Simulation summary

barium monoferrite (BaFe2S4) (space group No. 87)
functional: HSE06 with independent particles
electronic permittivity by independent particles on HSE06's bands: 6.28
absorption coefficient at 193 nm on HSE06's bands: 72.42 per μm